hexagonal Zr$_{2}$NiAsP (P6$_{3}$/mmc) by r2SCAN -> conventional cell volume (Z = 2) 167.3 Å³, volume per atom 16.73 Å³
Mg3TeSe2 (Immm) by OFR2 -> conventional cell volume (12 atoms) 261.3 Å³
orthorhombic MgSnSeTe (Ima2) by LDA -> conventional cell volume (16 atoms) 413.8 Å³
monoclinic Na$_{3}$Cu$_{2}$As$_{2}$ (Pm) by r2SCAN -> conventional cell volume (7 atoms) 164.3 Å³, volume per atom 23.47 Å³
cubic CaCu$_{3}$Ni$_{2}$W$_{2}$O$_{12}$ (Pn$\bar{3}$) by r2SCAN -> conventional cell volume 411.6 Å³, number of atoms in the cell 40, volume per atom 10.29 Å³
hexagonal LaAl$_{4}$Si$_{3}$ (P$\bar{6}$m2) by r2SCAN -> conventional cell volume (Z = 1) 153.9 Å³, volume per atom 19.24 Å³
Ni2MnSe6 (C2/m) by r2SCAN+rVV10 -> conventional cell volume (18 atoms) 358.7 Å³
tetragonal MnFeNi$_{6}$ (P4/mmm) by PBEsol -> conventional cell volume 85.80 Å³, number of atoms in the cell 8